{"compound": "Li2CaZn4", "space_group": "I4/mmm", "method": "r2SCAN", "cell volume (14 atoms) [Å³]": 239.4}
{"compound": "LuN", "space_group": "Fm-3m", "method": "r2SCAN", "unit-cell volume (8 atoms) [Å³]": 106.3, "volume per atom [Å³]": 13.29}
{"compound": "trigonal ordered CdS0.75Se0.25", "space_group": "#156", "method": "PBE", "unit cell volume (8 atoms) [Å³]": 215.4, "volume per atom [Å³]": 26.93}
{"compound": "orthorhombic Pd2Sn", "method": "r2SCAN", "unit cell volume [Å³]": 201.6, "number of formula units Z": 4}